Simulation summary

[optB88-vdW] CdZnSnO4 (#51): calculated smallest direct gap = 0.548 eV
[DD-RSH-CAM] InAlSb2 (#115): calculated smallest direct gap = 1.084 eV